Simulation summary

Q: What does r²SCAN+rVV10 give for Y2GeTe4 (C2/m, No. 12)?
A: The electron effective mass perpendicular to the bc plane is 0.30 m₀, the effective electron mass in the b direction is 0.37 m₀ and the electron effective mass me* along the c direction is 0.51 m₀.

Q: What does r²SCAN+rVV10 give for Cs3Tl3CuBr8 (C2/m, No. 12)?
A: The effective electron mass in the b direction is 31 m₀ and the electron effective mass in a direction tilted 4 degrees from the a axis is 34 m₀.

Q: What does r2SCAN give for LiNbTeO6 (R3, No. 146)?
A: The electron effective mass in the ab plane is 0.72 m₀ and the electron effective mass me* along the c direction is 0.64 m₀.

Task: estimate the r2SCAN result for KCoRhSe3 (P21/m, No. 11).
Answer: electron m* at 3° relative to [101] 1.4 m₀, effective electron mass in the b direction 8.8 m₀ and electron m* at 4° relative to [10−1] 17 m₀